DFT results

r²SCAN run on Mg2Pd3Ag [P4/mmm, No. 123] finished: interband ε2 (0.5 eV) = 26, interband ε2 (0.75 eV) = 24, interband ε2 (1 eV) = 17, interband ε2 (1.25 eV) = 13, interband ε2 (1.5 eV) = 16, interband ε2 (2 eV) = 11
r²SCAN run on BaSrPd2As4 [Amm2, No. 38] finished: interband ε2 (0.5 eV) = 62, interband ε2 (0.75 eV) = 37, interband ε2 (1 eV) = 23, interband ε2 (1.25 eV) = 16, interband ε2 (1.5 eV) = 12, interband ε2 (2 eV) = 8.9
r²SCAN run on Zr3Nb2Sn3 [P63/mcm, No. 193] finished: interband ε2 (3 eV) = 15, interband ε2 (5 eV) = 9.6
r²SCAN run on ScCo2Ga [P4/mmm, No. 123] finished: interband ε2 (3 eV) = 16, interband ε2 (5 eV) = 9.8
r²SCAN run on Sc2Fe3Cu [P63/mmc, No. 194] finished: interband ε2 (0.5 eV) = 81, interband ε2 (0.75 eV) = 65, interband ε2 (1 eV) = 42, interband ε2 (1.25 eV) = 30, interband ε2 (1.5 eV) = 25, interband ε2 (2 eV) = 18
r²SCAN run on Ca2Au9Zn3 [C222, No. 21] finished: interband ε2 (0.5 eV) = 53, interband ε2 (0.75 eV) = 41, interband ε2 (1 eV) = 40, interband ε2 (1.25 eV) = 31, interband ε2 (1.5 eV) = 27, interband ε2 (2 eV) = 17
r²SCAN run on Ca3Ag3SiP2 [P-62m] finished: interband ε2 (3 eV) = 18, interband ε2 (5 eV) = 6.0
r²SCAN run on La3Mo2N6 [I4/mmm, No. 139] finished: interband ε2 (0.5 eV) = 48, interband ε2 (0.75 eV) = 23, interband ε2 (1 eV) = 8.5, interband ε2 (1.25 eV) = 4.2, interband ε2 (1.5 eV) = 4.2, interband ε2 (2 eV) = 3.0
r²SCAN run on Ca3Pd7P2 [Cmmm, No. 65] finished: interband ε2 (0.5 eV) = 69, interband ε2 (0.75 eV) = 38, interband ε2 (1 eV) = 27, interband ε2 (1.25 eV) = 17, interband ε2 (1.5 eV) = 20, interband ε2 (2 eV) = 17
r²SCAN run on Pd2TeO6 [P42/mnm, No. 136] finished: interband ε2 (0.5 eV) = 62, interband ε2 (0.75 eV) = 32, interband ε2 (1 eV) = 27, interband ε2 (1.25 eV) = 19, interband ε2 (1.5 eV) = 12, interband ε2 (2 eV) = 4.1
r²SCAN run on Sc3Hf2Zr3 [Immm, No. 71] finished: interband ε2 (3 eV) = 13, interband ε2 (5 eV) = 6.0
r²SCAN run on Ca3PdAg8 [R3m, No. 160] finished: interband ε2 (3 eV) = 3.2, interband ε2 (5 eV) = 4.3
r²SCAN run on Hf4ON [P21/c, No. 14] finished: interband ε2 (0.5 eV) = 31, interband ε2 (0.75 eV) = 30, interband ε2 (1 eV) = 30, interband ε2 (1.25 eV) = 25, interband ε2 (1.5 eV) = 19, interband ε2 (2 eV) = 13
r²SCAN run on Zr2Pd2Al [P4/mbm, No. 127] finished: interband ε2 (0.5 eV) = 59, interband ε2 (0.75 eV) = 33, interband ε2 (1 eV) = 38, interband ε2 (1.25 eV) = 38, interband ε2 (1.5 eV) = 27, interband ε2 (2 eV) = 21
r²SCAN+rVV10 run on YBi3 [Pmm2, No. 25] finished: interband ε2 (0.5 eV) = 31, interband ε2 (0.75 eV) = 40, interband ε2 (1 eV) = 44, interband ε2 (1.25 eV) = 41, interband ε2 (1.5 eV) = 33, interband ε2 (2 eV) = 29
r²SCAN run on La2Rh2Ga [Immm, No. 71] finished: interband ε2 (0.5 eV) = 54, interband ε2 (0.75 eV) = 45, interband ε2 (1 eV) = 34, interband ε2 (1.25 eV) = 21, interband ε2 (1.5 eV) = 20, interband ε2 (2 eV) = 15
r²SCAN run on CaPdGa [P-62m, No. 189] finished: interband ε2 (0.5 eV) = 67, interband ε2 (0.75 eV) = 66, interband ε2 (1 eV) = 28, interband ε2 (1.25 eV) = 25, interband ε2 (1.5 eV) = 17, interband ε2 (2 eV) = 12
r²SCAN run on Tc2N [P63/mmc, No. 194] finished: interband ε2 (3 eV) = 33, interband ε2 (5 eV) = 20
r²SCAN run on Y3Mg3PdPtCu [P-6, No. 174] finished: interband ε2 (0.5 eV) = 84, interband ε2 (0.75 eV) = 69, interband ε2 (1 eV) = 36, interband ε2 (1.25 eV) = 24, interband ε2 (1.5 eV) = 15, interband ε2 (2 eV) = 17
r²SCAN+rVV10 run on CaTi8S16 [P-3m1, No. 164] finished: interband ε2 (3 eV) = 3.9, interband ε2 (5 eV) = 9.2
r²SCAN run on Ca2Ni3GaAs4 [P-4m2, No. 115] finished: interband ε2 (3 eV) = 12, interband ε2 (5 eV) = 8.3
r²SCAN run on Mg2Ag9Zn [P4/mmm, No. 123] finished: interband ε2 (3 eV) = 7.5, interband ε2 (5 eV) = 3.3
r²SCAN run on Zr4MoNi [F-43m, No. 216] finished: interband ε2 (0.5 eV) = 112, interband ε2 (0.75 eV) = 67, interband ε2 (1 eV) = 46, interband ε2 (1.25 eV) = 34, interband ε2 (1.5 eV) = 29, interband ε2 (2 eV) = 23
r²SCAN run on Ti4PdAg [P4/mmm, No. 123] finished: interband ε2 (3 eV) = 13, interband ε2 (5 eV) = 6.8
r²SCAN run on La2Ir12P7 [P-6, No. 174] finished: interband ε2 (3 eV) = 15, interband ε2 (5 eV) = 12
r²SCAN run on BaCaAu2 [P4/mmm, No. 123] finished: interband ε2 (0.5 eV) = 42, interband ε2 (0.75 eV) = 30, interband ε2 (1 eV) = 18, interband ε2 (1.25 eV) = 8.1, interband ε2 (1.5 eV) = 5.2, interband ε2 (2 eV) = 4.3
r²SCAN+rVV10 run on Y6Bi5Se [C2/m, No. 12] finished: interband ε2 (3 eV) = 12, interband ε2 (5 eV) = 9.5
r²SCAN run on BaIrZn2Ga [P4/mmm, No. 123] finished: interband ε2 (3 eV) = 17, interband ε2 (5 eV) = 8.3
r²SCAN run on Ca2Pt7InP3 [I-4m2, No. 119] finished: interband ε2 (3 eV) = 10, interband ε2 (5 eV) = 7.4
r²SCAN run on ScPd5In4 [P4/mmm, No. 123] finished: interband ε2 (3 eV) = 9.2, interband ε2 (5 eV) = 8.3
r²SCAN run on Mo6RuGa [Pm-3, No. 200] finished: interband ε2 (0.5 eV) = 112, interband ε2 (0.75 eV) = 59, interband ε2 (1 eV) = 71, interband ε2 (1.25 eV) = 52, interband ε2 (1.5 eV) = 46, interband ε2 (2 eV) = 45
r²SCAN run on pyrite-type nickel diphosphide finished: interband ε2 (3 eV) = 36, interband ε2 (5 eV) = 11